Within DFT-r2SCAN, ScAlB4 (space group Pbam) is found to have a unit-cell volume of 224.2 Å³ and a number of formula units Z of 4.